{"compound": "C₈H₂₀BNaO₄", "space_group": "P2₁2₁2, No. 18", "method": "r2SCAN", "powder d [pm/V]": 0.22, "largest d with pump and harmonic polarised alike [pm/V]": 0.29, "Miller ratio [pm/V]": 0.153}
{"compound": "LiVPO₄", "space_group": "Cmcm, No. 63", "system": "at T = 600 K", "method": "r2SCAN+U", "cubic forces at classical thermal displacements percent of harmonic": 21, "four phonon percent of heat carrying phonons scattering": 14, "tunnelling percent of conductivity": 10}